First-principles data

crystal, space group, system, theory, result
Rb₂(H₃PO₄)(SeO₄), No. 7, -, DFT-r2SCAN, mean atoms-in-molecules (AIM) basin volume for Rb 26.6 Å³; mean atoms-in-molecules (AIM) basin volume for H 1.3 Å³; mean atoms-in-molecules (AIM) basin volume for P 2.9 Å³; mean atoms-in-molecules (AIM) basin volume for Se 8.6 Å³; mean atoms-in-molecules (AIM) basin volume for O 18.4 Å³
spinel CdSc₂Se₄, -, "(111) facet, outermost layer half a plane of Sc, subsurface Cd", r2SCAN+rVV10, ESS − EV (filled surface states) 0.11 eV; directionally averaged tensile surface stress -0.1 N/m